Q: What does GGA-PBE give for SnWO5 (space group Pmm2)?
A: The unit-cell volume (Z = 2) is 187.0 Å³.

Task: estimate the PET-MAD-S 1.6 (machine-learned potential) result for Al3AsSb2 (space group Imm2).
Answer: unit-cell volume 326.4 Å³ and number of formula units Z 2

Q: What does MACE-MPA-0 (machine-learned potential) give for ScSr2TaO6 (space group Pmm2)?
A: The unit-cell volume (10 atoms) is 137.6 Å³.

Task: estimate the r²SCAN result for Sr3CuZn2 (space group Pnma).
Answer: unit-cell volume (Z = 4) 731.5 Å³ and volume per atom 30.48 Å³

Task: estimate the EAM (force field) result for FeNi2 (space group I4/mmm).
Answer: unit-cell volume 66.85 Å³ and number of atoms in the cell 6

Q: What does SevenNet-l3i5 (machine-learned potential) give for Sm2SbO2 (space group I4/mmm)?
A: The unit-cell volume is 213.0 Å³ and the number of formula units Z is 2.

Task: estimate the HSE06 result for MgYZn2Pb (space group I-4m2).
Answer: unit-cell volume 219.1 Å³, number of atoms in the cell 10 and volume per atom 21.91 Å³

Q: What does GGA-PBEsol give for Li4Cl3Br (space group C2/m)?
A: The unit-cell volume (16 atoms) is 274.0 Å³.

Q: What does r²SCAN give for MgCd2Pb (space group P4/mmm)?
A: The unit-cell volume (Z = 1) is 95.28 Å³.

Q: What does rVV10 give for PtZrVTe6 (space group Cm)?
A: The unit-cell volume (Z = 2) is 521.6 Å³.

Task: estimate the GAM result for In4Ga3Sb3As4 (space group R3m).
Answer: unit-cell volume (hexagonal axes) 1320 Å³ and number of formula units Z 3

Q: What does GGA-PBE give for Pd3Ni3Mn2N2 (space group P4mm)?
A: The unit-cell volume is 126.6 Å³, the number of atoms in the cell is 10 and the volume per atom is 12.66 Å³.

Task: estimate the Hartree-Fock result for K2AgSb (space group Cmcm).
Answer: unit-cell volume (Z = 4) 641.4 Å³

Q: What does vdW-DF give for Sr2La2O2S3 (space group C2/m)?
A: The unit-cell volume is 477.7 Å³ and the number of atoms in the cell is 18.

Q: What does r²SCAN give for LaScCu2O2Te2 (space group P4mm)?
A: The unit-cell volume is 149.8 Å³ and the number of atoms in the cell is 8.

Task: estimate the LDA result for Re2MoO9 (space group P4/mmm).
Answer: unit-cell volume 158.9 Å³ and number of formula units Z 1

Task: estimate the GGA-PBE result for Li4Cd2SnPd (space group P4/mmm).
Answer: unit-cell volume (Z = 1) 137.1 Å³

Q: What does r²SCAN+D3 give for cubic iron(II,III) oxide (remark: D3 may have made this false)?
A: The unit-cell volume (56 atoms) is 579.0 Å³.

Q: What does GGA-PBEsol give for MgAgCl3 (space group P-31m)?
A: The unit-cell volume is 223.7 Å³, the number of atoms in the cell is 10 and the volume per atom is 22.37 Å³.

Q: What does GGA-PBE give for TiTaC2 (space group Pmm2)?
A: The unit-cell volume (4 atoms) is 45.21 Å³.

Task: estimate the r²SCAN result for CoPt3 (space group Pm-3m).
Answer: unit-cell volume 57.44 Å³, number of atoms in the cell 4 and volume per atom 14.36 Å³

Q: What does r²SCAN+rVV10 give for TlGaAlI3 (space group P2_1/m)?
A: The unit-cell volume (12 atoms) is 409.7 Å³ and the volume per atom is 34.14 Å³.

Q: What does r²SCAN give for AlIrO3 (space group P2_1/c)?
A: The unit-cell volume (Z = 16) is 785.6 Å³.

Q: What does SG4 give for MgPd5Al2 (space group Fmmm)?
A: The unit-cell volume is 463.9 Å³ and the number of formula units Z is 4.

Q: What does r²SCAN give for Ba2NbO4 (space group I4/mmm)?
A: The unit-cell volume is 225.5 Å³ and the number of atoms in the cell is 14.

Q: What does r²SCAN+rVV10 give for RbAgPdF6 (space group F-43m)?
A: The unit-cell volume is 595.8 Å³ and the number of atoms in the cell is 36.

Task: estimate the r²SCAN result for MgTiCu2 (space group Fm-3m).
Answer: unit-cell volume (16 atoms) 229.9 Å³

Task: estimate the PW91 result for orthorhombic indium monosulfide (space group Pnnm) (remark: doubtful: it relaxed to a cell whose proportions differ from the given one's by over 8%).
Answer: unit-cell volume (8 atoms) 206.0 Å³ and volume per atom 25.75 Å³

Task: estimate the r²SCAN result for RbYTe2 (space group P63/mmc).
Answer: unit-cell volume 301.1 Å³, number of atoms in the cell 8 and volume per atom 37.64 Å³

Q: What does AM05 give for InAlO3 (space group C2/m)?
A: The unit-cell volume (Z = 4) is 220.5 Å³.

Task: estimate the r²SCAN result for Be2Zn3S4Se (space group I-4m2).
Answer: unit-cell volume (Z = 2) 360.3 Å³ and volume per atom 18.01 Å³

Task: estimate the r²SCAN result for WMoCV (space group P3m1).
Answer: unit-cell volume (Z = 1) 52.01 Å³